Computed values

DFT-r2SCAN gives the 119Sn Mössbauer effect in SrGaSnH [P3m1, no. 156] an isomer shift (IS) at the Sn site relative to CaSnO3 or SnO2 of 1.82 mm/s, a Sn Mössbauer ΔEQ of 1.07 mm/s, an electric field gradient Vzz at Sn of -12.9 ×10²¹ V/m² and a quadrupole asymmetry parameter for tin of 0.00.